Calculated properties

When interstitial F in SrTaF7 (space group P21/m) is calculated with r2SCAN with HSE06 band edges, the zero phonon line (electron capture at charge 0) is 4.69 eV, the relaxation energy (electron capture at charge 0) is 2.55 eV, the mean phonon energy (electron capture at charge 0) is 50 meV, the lower bound on the Huang Rhys factor (electron capture at charge 0) is 51.4, the classical barrier to nonradiative capture (electron capture at charge 0) is 0.45 eV and the emission peak if radiative (electron capture at charge 0) is 2.14 eV.